Computed values

crystal	space group	theory	calculated excess of the least direct gap over the band gap, by the optimally tuned hybrid [eV]
ZrCs$_{2}$O$_{3}$	Cmcm, No. 63	an optimally tuned hybrid (PBE-based, with a spin-orbit correction)	0.00
HgMgTe$_{2}$	R3m, No. 160	an optimally tuned hybrid (PBE-based, with a spin-orbit correction)	0.00